HgMgSe<sub>2</sub> (Pmn2<sub>1</sub>) by HSE06 with spin–orbit coupling -> intrinsic electrical conductivity in the a direction divided by the relaxation time at 900 K 0.0022 ×10¹⁸ per Ω m s, σ<sub>bb</sub>/τ at zero doping and T = 900 K 0.0013 ×10¹⁸ per Ω m s, intrinsic σ/τ along c at 900 K 0.0014 ×10¹⁸ per Ω m s
SSi<sub>2</sub>Te<sub>3</sub> (Cm) by HSE06 with spin–orbit coupling -> 900 K conductivity-to-relaxation-time ratio (undoped) 0.0016 ×10¹⁸ per Ω m s